First-principles data

HSE06 with r2SCAN's spin-orbit shift predicts that LaOBr on PdS2 has a calculated bandgap of PdS2 of 2.21 eV and a calculated bandgap of LaOBr of 5.54 eV.

PBEsol gives MgMoF6 in #225 a cell volume per atom of 15 A^3/atom.

r2SCAN gives Ca2IrCdN in #123 a reflectivity at 450 nm of 52 %, a reflectivity at 550 nm of 52 %, a reflectivity at 633 nm of 51 % and a reflectivity at 650 nm of 51 %.

HSE06 predicts that HfAg5 in P4/mmm (+2% biaxial strain in the (001) plane, other dimensions held) (remark: without LO-TO splitting) has a highest-frequency Γ mode without LO–TO splitting of 141 cm⁻¹.

r2SCAN gives La4Al3O10 in #139 a luminous transmittance of a 10 nm thick film of 88 %, a hyperbolic bandwidth of 0.34 eV and an average interband dielectric loss factor ε″ over the 800–2500 nm band of 1.8.

r2SCAN+rVV10 gives SrCaIrGa in #160 a volume-normalised absorption cross-section of a small spherical particle in water over 400–700 nm of 25 μm²/μm³ and a volume-normalised absorption cross-section of a small spherical particle in water over 700–1350 nm of 13 μm²/μm³.

r2SCAN+rVV10 predicts that amorphous Bi0.63Ti0.24Ge0.13O1.69 (remark: a learned potential made the glass) has a material density of 7.164 g cm⁻³, a Young modulus of 60.327 GPa, a ⟨CN_cation⟩ of 5.289, an average bond distance of 2.165 angstrom and an energy of formation from the elements of -1.919 eV/atom.

HSE06 predicts that C17H14FNO3 in #4 has a calculated band gap of 5.1 eV.

r2SCAN gives Fe5Ni2 in #139 a pressure coefficient dω/dp of the highest optical phonon of 2.7 cm-1/GPa, a mode gamma of the highest-energy phonon of 1.58, a lowest Grüneisen parameter among modes from 50 cm-1 upward of 1.44 and a bulk modulus B of 184 GPa.

r2SCAN predicts that ErNiSi3 in Cmmm has a D_calc of 6.47 g cm⁻³, an energy relative to the most stable decomposition products of -16 meV atom⁻¹ and an electronic density of states at the Fermi level N(EF) of 0.24 per eV per atom.

r2SCAN gives La2Rh4Sn3Ge in P-4m2 an imaginary dielectric function ε2 (interband only) at 0.5 eV of 67, an imaginary dielectric function ε2 (interband only) at 0.75 eV of 54, an imaginary dielectric function ε2 (interband only) at 1 eV of 38, an imaginary dielectric function ε2 (interband only) at 1.25 eV of 21, an imaginary dielectric function ε2 (interband only) at 1.5 eV of 17 and an imaginary dielectric function ε2 (interband only) at 2 eV of 13.

r2SCAN predicts that CaZn3F8 in Cm (remark: signs depend on the cell's orientation) has a clamped-ion electro-optic coefficient r33 of 0.03 pm/V, a clamped-ion electro-optic coefficient r11 of -0.12 pm/V, a clamped-ion electro-optic coefficient r53 of -0.04 pm/V, a clamped-ion electro-optic coefficient r62 of 0.15 pm/V, a clamped-ion electro-optic coefficient r31 of -0.04 pm/V and a clamped-ion electro-optic coefficient r51 of -0.05 pm/V.

r2SCAN gives CdRhTeO6 in #163 a VB effective density of states at 300 K of 3.5e+20 cm^-3, an energy separation to the next valence band of the same spin of 0.00 eV and an energy spacing ΔE between the α- and β-spin valence-band tops of 0.18 eV.

r2SCAN gives La2Zn3Al5 in P-4m2 a single-crystal elastic constant C11 of 137 GPa, a single-crystal elastic constant C12 of 32.6 GPa, a single-crystal elastic constant C13 of 57.7 GPa, a single-crystal elastic constant C33 of 121 GPa, a single-crystal elastic constant C44 of 61.5 GPa and a single-crystal elastic constant C66 of 52.0 GPa.

r2SCAN+rVV10 predicts that FrCuCl3 in #15 has an energy above the convex hull of 0.0 meV atom⁻¹, a D_calc of 4.79 g cm⁻³ and an energy of formation including the spin-orbit interaction of -1.450 eV/atom.

PBEsol gives zinc blende MgSe (+1.2% (001) biaxial strain) a lowest optical-branch frequency at the BZ center (negative for an imaginary mode) of 264.8 cm⁻¹, a direction-averaged lattice contribution to the thermal conductivity at 300 K of 18.70 W/m-K, a phonon thermal conductivity perpendicular to the c-axis at 300 K of 18.70 W/m-K, a lattice thermal conductivity κL along c at 300 K of 18.68 W/m-K and a directionally averaged lattice thermal conductivity at 300 K without isotope scattering of 20.04 W/m-K.